Simulation summary

Al2MgO6Ti [R3], magnesium vacancy (V_Mg) by r2SCAN with HSE06 band edges -> (-/2-) double acceptor level above the valence band 1.94 eV, (-/2-) double acceptor level below the conduction band 3.30 eV
Ba3Ga2Ge3 [Cmcm] by r2SCAN -> interband ε_2 at 0.5 eV 24, interband ε_2 at 0.75 eV 16, interband ε_2 at 1 eV 13, interband ε_2 at 1.25 eV 15, interband ε_2 at 1.5 eV 16, interband ε_2 at 2 eV 17
BaCrN4Pu [P-1] by r2SCAN -> m_h* (10° from b*) 2.9 mₑ, hole effective mass along a direction 19° from [10−1] 6.1 mₑ, hole effective mass m_h* at 20° from [100] 7.4 mₑ
RbZrS2F [P21/m] by r2SCAN+rVV10 -> hole mass along the b-axis 0.25 mₑ, hole effective mass along [001] 5.3 mₑ
orthorhombic CaTiO3(100) with a trigonal SiO2(10-10) overlayer by r2SCAN+rVV10 -> shortest interatomic distance across the interface 1.60 Å
ClPaS2 [Cmcm] by r2SCAN+rVV10 -> hole effective mass along [001] 0.20 mₑ, hole effective mass along a 0.50 mₑ, hole mass along the b-axis 2.6 mₑ
Al2NiSc3 [P4/mmm] by r2SCAN -> absolute value of eQV_zz/h at the aluminum nucleus 1.66 MHz, highest nuclear quadrupole resonance frequency of aluminum 0.499 MHz
CoIr2Si [Cmcm] by r2SCAN -> 400–700 nm absorption cross section per volume of a sphere in water in the small-particle limit 13 μm²/μm³, 700–1350 nm absorption cross section per volume of a sphere in water in the small-particle limit 5.6 μm²/μm³
Hg2Sr3Tl [Cmmm] by r2SCAN+rVV10 -> B_0 34 GPa
BOS [P1] by r2SCAN+rVV10 -> m_e* along a 0.14 mₑ, effective mass of electrons at an angle of 2° to [01−1] 10 mₑ, effective mass of electrons at an angle of 4° to [1−1−1] 38 mₑ
As2Ni2O8Sr [R-3] by r2SCAN+U -> magnetic moment per atom 0.0 μB per atom
LaS3Sc [Pnma] by HSE06 -> calculated bandgap 1.0 eV
In4N12P6S [Cm] by r2SCAN -> B_0 64 GPa
GeAsSe [C2/m], S on Se's site, in the growth that favours it most by r2SCAN+rVV10 with HSE06 band edges -> formation energy ΔE_f with the Fermi level at the center of the bandgap 0.10 eV
CuNb7 [P4/mmm] by MACE-MPA-0 (machine-learned potential) -> lowest optical phonon frequency at Γ (imaginary shown as negative) 111.6 cm^-1
C8H12HgN2S2 [C2/c] by r2SCAN+rVV10 -> 2p-projected electron count per N site in the occupied bands 4.1, centroid of the occupied N 2p PDOS (E_VBM = 0) -5.38 eV, 1s-projected electron count per H site in the occupied bands 0.6, centroid of the occupied H 1s PDOS (E_VBM = 0) -6.29 eV, 5d-projected electron count per Hg site in the occupied bands 9.9, centroid of the occupied Hg 5d PDOS (E_VBM = 0) -6.03 eV